DFT results

We ran r²SCAN+U on Ag2Cr5Li2O10 (P-3m1) and found that its crystallographic density D_x is 5.42 g/cm^3, its formation energy with respect to competing phases is 42 meV per atom and its N(E_F) is 0.15 per eV per atom. We ran GGA-PBE on Sr5Sb3 (P63/mcm) and found that its crystallographic density D_x is 4.49 g/cm^3, its formation energy with respect to competing phases is -41 meV per atom, its cohesive energy per atom is 3.03 eV/atom and its N(E_F) is 0.13 per eV per atom. When Li3S4V (I-42m) is calculated with r²SCAN, the crystallographic density D_x is 2.12 g/cm^3 and the cohesive energy per atom is 3.82 eV/atom. When NaNi3Sr2 (P6_3/mmc) is calculated with r²SCAN, the crystallographic density D_x is 3.69 g/cm^3, the cohesive energy per atom is 3.13 eV/atom and the N(E_F) is 0.70 per eV per atom. We ran r²SCAN on CuI2Rb (I-4m2) and found that its crystallographic density D_x is 4.81 g/cm^3, its formation energy with respect to competing phases is 37 meV per atom and its cohesive energy per atom is 2.72 eV/atom. We ran r²SCAN on VOs (Pm-3m) and found that its crystallographic density D_x is 14.69 g/cm^3, its cohesive energy per atom is 6.72 eV/atom and its N(E_F) is 0.76 per eV per atom. When CuF5Sb (P2_1) is calculated with r²SCAN, the crystallographic density D_x is 4.22 g/cm^3, the formation energy with respect to competing phases is 26 meV per atom and the cohesive energy per atom is 3.73 eV/atom. We ran r²SCAN on AsAu2Rb (Pnma) and found that its crystallographic density D_x is 6.63 g/cm^3, its formation energy with respect to competing phases is 14 meV per atom and its cohesive energy per atom is 3.00 eV/atom. When InN2Y (P3m1) is calculated with LDA, the crystallographic density D_x is 5.980 g/cm^3, the average nearest-neighbor distance ⟨d_NN⟩ is 2.168 Å, the a-axis lattice constant is 3.691 Å, the lattice constant c is 5.454 Å and the avg. NN distance at the Y site (4 neighbors) is 2.216 Å. When Br2Ni (I4_1/amd) is calculated with r²SCAN+rVV10, the crystallographic density D_x is 5.25 g/cm^3, the formation energy with respect to competing phases is 101 meV per atom and the cohesive energy per atom is 3.22 eV/atom. In the lab, Br2Ni (R-3m) shows a cohesive energy of 2.96 eV per atom (heats of formation). In the lab, Br2Ni (hexagonal) shows a density of 5.1 g/cm³ (298 K). We ran r²SCAN on LiNbO3 (P4_2/mnm) and found that its crystallographic density D_x is 2.56 g/cm^3, its formation energy with respect to competing phases is 386 meV per atom and its cohesive energy per atom is 5.72 eV/atom. When LiNbO3 (R3c) is measured, the density is 4.7 g/cm³ (single crystal, Li-deficient). When Cd2Na3O6Ta (C2/m) is calculated with r²SCAN, the crystallographic density D_x is 6.31 g/cm^3, the formation energy with respect to competing phases is 38 meV per atom and the cohesive energy per atom is 4.59 eV/atom. When CsF6V (F-43m) is calculated with r²SCAN+rVV10, the crystallographic density D_x is 2.87 g/cm^3 and the cohesive energy per atom is 4.47 eV/atom. We ran r²SCAN+rVV10 on Ba2P (R-3m) and found that its crystallographic density D_x is 3.39 g/cm^3, its cohesive energy per atom is 3.69 eV/atom and its N(E_F) is 0.48 per eV per atom. We ran r²SCAN+rVV10 on Ba4BrFN2 (R-3m) and found that its crystallographic density D_x is 5.50 g/cm^3, its formation energy with respect to competing phases is 2 meV per atom and its cohesive energy per atom is 4.37 eV/atom. When Lu3PS3 (Pmmm) is calculated with r²SCAN, the crystallographic density D_x is 6.74 g/cm^3, the formation energy with respect to competing phases is 37 meV per atom and the cohesive energy per atom is 5.74 eV/atom. When Zr2InC MAX phase (P63/mmc) is calculated with r²SCAN, the crystallographic density D_x is 6.98 g/cm^3, the formation energy with respect to competing phases is -36 meV per atom, the cohesive energy per atom is 6.18 eV/atom and the N(E_F) is 0.26 per eV per atom. In the lab, Zr2InC (P63/mmc) shows a density of 7.1 g/cm³. We ran r²SCAN on FeGa5Sc (P4/mmm) and found that its crystallographic density D_x is 6.58 g/cm^3, its formation energy with respect to competing phases is -12 meV per atom, its cohesive energy per atom is 3.63 eV/atom and its N(E_F) is 0.26 per eV per atom. When PbPdRhSb (P3m1) is calculated with GGA-PBEsol, the crystallographic density D_x is 11.13 g/cm^3 and the N(E_F) is 0.47 per eV per atom. When Be3Ni4Si3 (P-3m1) is calculated with GGA-PBEsol, the crystallographic density D_x is 5.28 g/cm^3 and the N(E_F) is 0.24 per eV per atom. When B2DyRu (Pnma) is calculated with GGA-PBE, the crystallographic density D_x is 9.49 g/cm^3, the formation energy with respect to competing phases is -13 meV per atom and the N(E_F) is 0.70 per eV per atom. When Cr2S3 (C2/m) is calculated with r²SCAN, the crystallographic density D_x is 3.77 g/cm^3 and the cohesive energy per atom is 4.17 eV/atom. In experiments on Cr2S3 (phase not stated), the density is 3.77 g/cm³ (292 K) and the cohesive energy is 4.05 eV per atom (heats of formation). We ran r²SCAN+rVV10 on B3KO5 (P1) (no spin) and found that its crystallographic density D_x is 2.63 g/cm^3 and its cohesive energy per atom is 6.37 eV/atom. When Al2CTe (I-42d) is calculated with r²SCAN+rVV10, the crystallographic density D_x is 4.33 g/cm^3, the formation energy with respect to competing phases is 89 meV per atom and the cohesive energy per atom is 4.69 eV/atom. When BaBr6LaRb (P-6) (no spin) is calculated with r²SCAN+rVV10, the crystallographic density D_x is 4.88 g/cm^3 and the cohesive energy per atom is 4.14 eV/atom. We ran r²SCAN+rVV10 on RuOCl2F (C2/m) and found that its crystallographic density D_x is 3.74 g/cm^3, its formation energy with respect to competing phases is 19 meV per atom and its cohesive energy per atom is 3.72 eV/atom. When AgCl6Nb (R3) is calculated with vdW-DF-cx, the crystallographic density D_x is 3.39 g/cm^3 and the formation energy with respect to competing phases is 11 meV per atom. When SrPd3B (Pm-3m) (no spin) is calculated with r²SCAN, the crystallographic density D_x is 8.38 g/cm^3, the cohesive energy per atom is 4.52 eV/atom and the N(E_F) is 0.77 per eV per atom. When CsCl-type LuPd (Pm-3m) is calculated with r²SCAN, the crystallographic density D_x is 11.72 g/cm^3, the cohesive energy per atom is 5.16 eV/atom and the N(E_F) is 0.518 per eV per atom. We ran r²SCAN on ThCr2Si2-type SrCo2Si2 (I4/mmm) and found that its crystallographic density D_x is 5.26 g/cm^3, its cohesive energy per atom is 4.57 eV/atom and its N(E_F) is 0.316 per eV per atom. When IrLiO3 (C2/c) is calculated with r²SCAN, the crystallographic density D_x is 7.10 g/cm^3 and the cohesive energy per atom is 4.62 eV/atom. When EuPd (Cmcm) is calculated with r²SCAN, the crystallographic density D_x is 8.65 g/cm^3, the cohesive energy per atom is 3.85 eV/atom and the N(E_F) is 0.97 per eV per atom.